Simulation summary

- Ac3NaS4 (space group Pm-3m): r²SCAN+rVV10 E_hull 0.0 meV atom⁻¹, cohesive energy 5.35 eV/atom, DOS at EF 0.25 per eV per atom, unenhanced Sommerfeld coefficient γ 4.64 mJ/(mol K²), density 6.30 g/cm3, E_form (SOC) -2.225 eV/atom